Simulation summary

According to DFT (r2SCAN), monoclinic ZrTi2Pd4As4 (#6) has a formation energy relative to the convex hull of 14 meV/atom, a cohesive energy of the solid of 4.70 eV/atom, a DOS(E_F) of 0.17 per eV per atom, a bare Sommerfeld coefficient of 4.5 mJ/(mol K²) and a ρ of 7.96 g/cc.
According to DFT (r2SCAN), monoclinic Sr2Zn3Ga2 (#12) has a formation energy relative to the convex hull of 75 meV/atom, a cohesive energy of the solid of 2.28 eV/atom, a DOS(E_F) of 0.58 per eV per atom, a bare Sommerfeld coefficient of 9.52 mJ/(mol K²) and a ρ of 5.02 g/cc.
At the r2SCAN, harmonic level, CsSc7Ir6Pt2Al3Te2 (Pmmm) shows an edge wavenumber ratio ν_high/ν_low for the first gap in the r2SCAN lattice vibration spectrum (1 in the absence of a gap) of 1, a DFT-r2SCAN zero point energy of 32.5 meV/atom and a phonon entropy at 298 K calculated with r2SCAN of 710 J/(mol K).
At the DFT (r2SCAN) level, monoclinic MgPdAu4 (#12) shows a formation energy relative to the convex hull of 28 meV/atom, a cohesive energy of the solid of 3.58 eV/atom, a DOS(E_F) of 0.28 per eV per atom, a bare Sommerfeld coefficient of 3.96 mJ/(mol K²), a ρ of 15.06 g/cc and an energy of formation including the spin-orbit interaction of -0.335 eV/atom.
At the DFT (r2SCAN) level, tetragonal Ca4PdZn (#123) shows a formation energy relative to the convex hull of 46 meV/atom, a cohesive energy of the solid of 2.64 eV/atom, a DOS(E_F) of 0.59 per eV per atom, a bare Sommerfeld coefficient of 8.40 mJ/(mol K²) and a ρ of 3.15 g/cc.
At the DFT (r2SCAN) level, La6Co2Zn (Immm) shows a formation energy relative to the convex hull of 36 meV/atom, a cohesive energy of the solid of 3.92 eV/atom, a DOS(E_F) of 0.83 per eV per atom, a bare Sommerfeld coefficient of 17.64 mJ/(mol K²) and a ρ of 6.72 g/cc.
Measurements on AuIn2 (Fm-3m) find a Sommerfeld coefficient of 3.15 mJ/(mol K²). At the PBEsol + spin-orbit coupling level, blue gold (AuIn2) shows a SC gap of 0.018 meV, a superconducting London penetration depth of 33 nm, a coherence length in the superconducting state of 9600 nm, an electronic heat capacity coefficient renormalised by electron-phonon coupling of 3.5 mJ/(K² mol of formula units), a sum of the spin-up and spin-down DOS at the Fermi energy of 0.35 per eV per atom and a Drude plasma energy of 7.1 eV.
In experiments on YSi2 (I41/amd), the density is 4.39 g/cm³ (tetragonal, theoretical density). At the DFT (r2SCAN) level, tetragonal YSi2 shows a formation energy relative to the convex hull of 78 meV/atom, a cohesive energy of the solid of 5.05 eV/atom, a DOS(E_F) of 0.41 per eV per atom, a bare Sommerfeld coefficient of 2.91 mJ/(mol K²) and a ρ of 4.19 g/cc.
At the r2SCAN+U+rVV10 level, trigonal CoS2O6F2 (#147) shows a vibrational entropy S_vib at T = 50 K of 20 J/(mol K), a vibrational entropy S_vib at T = 100 K of 63 J/(mol K), a vibrational entropy S_vib at T = 200 K of 142 J/(mol K), a vibrational entropy S_vib at T = 298 K of 206 J/(mol K), a vibrational entropy S_vib at T = 600 K of 351 J/(mol K) and a vibrational entropy S_vib at T = 1000 K of 477 J/(mol K).
At the DFT (r2SCAN) level, monoclinic BaCuMnSe3 (#11) shows a formation energy relative to the convex hull of 57 meV/atom, a cohesive energy of the solid of 3.93 eV/atom, a DOS(E_F) of 0.37 per eV per atom, a bare Sommerfeld coefficient of 5.28 mJ/(mol K²) and a ρ of 5.64 g/cc.
At the DFT (r2SCAN) level, orthorhombic Ca2Ga5Ge (#63) shows a formation energy relative to the convex hull of 41 meV/atom, a cohesive energy of the solid of 3.24 eV/atom, a DOS(E_F) of 0.27 per eV per atom, a bare Sommerfeld coefficient of 5.04 mJ/(mol K²) and a ρ of 5.02 g/cc.
At the r2SCAN+rVV10 level, tetragonal La2YScO (#123) shows a formation energy relative to the convex hull of 36 meV/atom, a cohesive energy of the solid of 5.25 eV/atom, a DOS(E_F) of 0.70 per eV per atom, a bare Sommerfeld coefficient of 8.30 mJ/(mol K²) and a ρ of 5.70 g/cc.
At the PBEsol+DMFT level, rhombohedral KMoBr6 (#166) (same cell size and shape as RbMoBr6) shows a Sommerfeld coefficient γ of 54.352 mJ/(mol K²).
According to DFT (r2SCAN), rhombohedral Np2MnIr3 (#166) has a formation energy relative to the convex hull of 0.0 meV/atom, a cohesive energy of the solid of 6.28 eV/atom, a DOS(E_F) of 0.95 per eV per atom, a bare Sommerfeld coefficient of 13.38 mJ/(mol K²), a ρ of 17.03 g/cc and an energy of formation including the spin-orbit interaction of -0.727 eV/atom.
At the DFT (r2SCAN) level, orthorhombic Sc3ZrFe (#62) shows a formation energy relative to the convex hull of 169 meV/atom, a cohesive energy of the solid of 4.39 eV/atom, a DOS(E_F) of 0.75 per eV per atom, a bare Sommerfeld coefficient of 8.80 mJ/(mol K²) and a ρ of 4.46 g/cc.
At the r2SCAN+rVV10, harmonic, at constant volume level, orthorhombic KHf2Se4 (#63) shows a constant-volume heat capacity at 298 K (r2SCAN, harmonic approximation) of 168.0 J/(mol K).